DFT results

Task: estimate the r²SCAN result for NbMo₂ in Fmmm.
Answer: O adsorption energy (r2SCAN) -2.33 eV